Calculated properties

1. LiZn(100) (Fd-3m) on CdTe(100) (F-43m): r2SCAN+rVV10 (remark: this method failed a lab check: work of separation) work of separation (WoS) 1.33 J/m²